NiPt2W in No. 139 by EAM (force field) → unit cell volume (Z = 2) 116.0 Å³
NaLiGeF6 in P312 by r²SCAN+D3(BJ) → cell volume V 106.1 Å³, number of formula units Z 1